Formula, Symmetry, System, Functional, Remark, Result
NdZn(100) grown on NbSb2(20-1), -, -, r²SCAN+rVV10, -, work of separation 2.50 J m-2; minimum atom–atom distance between film and substrate 3.09 Å; ΔΦ (NdZn relative to NbSb2) -1.77 eV
CdGaSbSe, #160, "gallium-on-cadmium antisite defect, at the allowed chemical potentials that minimize its formation energy", r²SCAN+rVV10 with HSE06 band edges, -, energy of formation for net charge +1 with the electron chemical potential at the VBM -0.03 eV; energy of formation for net charge 0 with the electron chemical potential at the VBM 0.93 eV; energy of formation for net charge -1 with the electron chemical potential at the VBM 2.22 eV
AgTaS3, #63, -, HSE06 with spin–orbit coupling, -, "Seebeck coefficient along a at zero doping and T = 300 K -237 uV/K; Seebeck coefficient along a at zero doping and T = 600 K -125 uV/K; Seebeck coefficient along a at zero doping and T = 900 K -98 uV/K; Sb (undoped, 300 K) -214 uV/K; Sb (undoped, 600 K) -100 uV/K; Sb (undoped, 900 K) -60 uV/K"
ordered AlP0.5Sb0.5, #115, -, WC, -, calculated bandgap energy 0.54 eV
NaVBr4, #2, -, r²SCAN+U+rVV10, -, average QTAIM atomic volume of Na 9.1 Å^3; average QTAIM atomic volume of V 10.5 Å^3; average QTAIM atomic volume of Br 36.0 Å^3
CsTl2IrBr8, #10, -, r²SCAN+rVV10, -, μ_0M_s 0.031 T; spin polarization at the Fermi level -78 %
C8H10F3N3O4, #1, -, r²SCAN+rVV10, -, electron effective mass m* 20.00 m0
Ta5Si, #65, -, r²SCAN, -, EFG Vzz (Si) 0.86 ×10²¹ V/m²; asymmetry parameter η of the Si EFG tensor 0.19
CdTeSe (Se content 51.4%), #216, random substitutional alloy, r²SCAN+rVV10, -, volume 31.3 Å3/atom
Er3Au3Sb4, #220, -, r²SCAN, -, EFG Vzz (Sb) -23.0 ×10²¹ V/m²; asymmetry parameter η of the Sb EFG tensor 0.00; unsigned quadrupole coupling constant (QCC) of Sb 302 MHz; highest nuclear quadrupole resonance frequency of antimony 90.5 MHz
Y6WO12, #148, holes, HSE06 with spin–orbit coupling, -, S at carrier concentration 1e+18 cm⁻³ and T = 300 K 767 uV/K; S at carrier concentration 1e+19 cm⁻³ and T = 300 K 569 uV/K; S at carrier concentration 1e+20 cm⁻³ and T = 300 K 371 uV/K; S at carrier concentration 1e+21 cm⁻³ and T = 300 K 179 uV/K
PtCuBe4, #216, (100) surface, r²SCAN, -, surface energy γ 2.29 J m-2
scheelite-type CaSeO4, -, sodium-on-calcium substitution, r²SCAN with HSE06 band edges, -, acceptor ionization energy (0/-1) 1.41 eV; (0/-1) charge transition level below the CBM 4.37 eV
Ag2HgGeSe3S, #8, -, HSE06, -, "calculated smallest direct band-gap energy Eg,dir 0.83 eV"
Ti6TaNb2, #72, -, r²SCAN, -, calculated energy gap including spin-orbit interaction 0.00 eV
AuScO2, #166, constrained to the AgScO2 lattice, HSE06, -, Debye temperature derived from elastic moduli 351.6 K
Bi5Zr2O12, C2/m, -, r²SCAN+rVV10, -, calculated density 8.20 g/cm³; energy relative to the most stable decomposition products 101 meV/atom; cohesive energy Ec 5.09 eV/atom; density of states at the Fermi energy 0.09 per eV per atom
WCrIr2, #25, -, r²SCAN, -, volume 14.3 Å3/atom
Zr6Sb2P, P-62m, -, r²SCAN, -, spectral reflectance R(λ) at 450 nm 40 %; spectral reflectance R(λ) at 550 nm 56 %; spectral reflectance R(λ) at 633 nm 61 %; spectral reflectance R(λ) at 650 nm 60 %
Rb2SrTc2O5F2, #139, -, r²SCAN, -, B0 87 GPa
V2MoSn, #123, -, r²SCAN, -, ρλ product along the least favorable axis 15.8 ×10⁻¹⁶ Ω m²; current spin polarization -10 %
La3Au7Si4, C2/m, -, r²SCAN, -, Fermi-level DOS including spin-orbit effects 0.36 per eV per atom
BiOSe, #139, "(101) surface, top layer Bi, then O", r²SCAN, -, "calculated Eg,surf 0.64 eV"
RbKSrCr2O8, #160, "under biaxial strain of +4.5% in the (0001) plane, other dimensions fixed", r²SCAN, doubtful, orientationally averaged effective hole mass (harmonic average) 3.568 m0